Formula & Symmetry & System & Theory & Remark & Result \\
\hline
Ba$_{2}$Zn$_{2}$Si & C2/m, no. 12 & - & r2SCAN meta-GGA & - & magnetisation 0.013 T; spin polarisation at Fermi level -13 % \\
zinc-blende SiC & - & (Al$_{\mathrm{Si}}$ + v$_{\mathrm{Si}}$) complex & r2SCAN meta-GGA & Al_Si–v_Si(+1) can rearrange into a lower defect; Al_Si–v_Si(0) can rearrange into a lower defect; Al_Si–v_Si can rearrange into a lower defect & transition level above valence band (+1/0) -0.13 eV \\